* Cs3Er2Br9 (R-3c), at 300 K: r2SCAN+rVV10 median heat-carrier MFP 6.5 nm, median group speed of heat-conducting phonon modes 1.2 km/s, median relaxation time of heat-carrying phonons 4.3 ps
* MgP (P42/mnm), at 600 K: r2SCAN meta-GGA median heat-carrier MFP 33 nm, median group speed of heat-conducting phonon modes 3.5 km/s, median relaxation time of heat-carrying phonons 8.6 ps